DFT results

Bi₂NiO₆ [P4₂/mnm]; r2SCAN+U (remark: may be too low, without LO-TO splitting); maximum phonon frequency 670 cm⁻¹
KBiP₂S₆ [P2₁]; r2SCAN+rVV10; shear modulus G 13 GPa; Young's modulus 32 GPa
Ca₂Pd₇Al₁₂ [P6̄]; r²SCAN; absorptive part of the interband relative permittivity at 3 eV 14; absorptive part of the interband relative permittivity at 5 eV 5.9
La₈Ag₂Al [C2/m]; r²SCAN (remark: metallic, and in good metals electrons carry most of the heat); B/G 2.60; longitudinal wave velocity 2.89 km s⁻¹; transverse speed of sound 1.46 km s⁻¹; Debye-averaged speed of sound 1.64 km s⁻¹; θ_D 153 K; minimal lattice thermal conductivity (k_min) 0.32 W m⁻¹ K⁻¹
La₂YIr₉ [R3̄m]; r²SCAN; shear modulus G 53.8 GPa; Young's modulus 148 GPa; lateral contraction ratio ν 0.38; D_calc 15.9 g/cc; bulk modulus 204 GPa; universal elastic anisotropy index 2.8
Lu5Re2C7 [Cmmm]; r²SCAN; position of the reflectivity dip 540 nm; reflectance R(λ_dip) 40 %
In₃GaSe₄ [P3m1]; LDA (remark: doubtful: the gap is so narrow that the bands may be inverted); directionally averaged hole effective mass (harmonic mean) 0.088 m_0
ScNbCu [P4/nmm]; r²SCAN; g(E_F) 0.71 per eV per atom
Ba3Si2N4 [Imma]; r²SCAN; distance between the nearest silicon and nitrogen atoms 1.72 Å; distance between the nearest barium and nitrogen atoms 2.79 Å
Pb₂HgCl₄ [C2/m]; r2SCAN+rVV10; hole effective mass at 13 degrees from the direction perpendicular to the bc plane 0.23 m_0; m_h* (13° from c) 0.94 m_0; hole eff. mass (b direction) 8.0 m_0
Hg₂PBr [Pmma]; r2SCAN+rVV10; electron affinity E_EA of the free-standing monolayer 5.73 eV; layer thickness between outermost atomic planes 10.58 Å; stacking period per layer in the parent crystal 7.00 Å; minimum interlayer atom–atom distance 3.37 Å
A-site-ordered perovskite YCu₃Mn₄O₁₂ [Im3̄]; r2SCAN+U; electric field gradient (EFG) V_zz at yttrium nuclei 0.00 ×10²¹ V/m²; electric field gradient (EFG) V_zz at copper nuclei -6.64 ×10²¹ V/m²; asymmetry parameter of the electric field gradient at Cu 0.29; Cu NQCC (absolute value) 35.3 MHz; highest pure quadrupole resonance frequency of copper 17.9 MHz; electric field gradient (EFG) V_zz at manganese nuclei -1.23 ×10²¹ V/m²